When AlZnAuCu2 in P21/m is calculated with r2SCAN, the cell volume V is 150.1 Å³, the number of atoms in the cell is 10 and the volume per atom is 15.01 Å³.
We ran SevenNet-l3i5 (machine-learned potential) on Sc3P2 in P4/m and found that its volume of the conventional unit cell is 381.0 Å³ and its number of formula units Z is 4.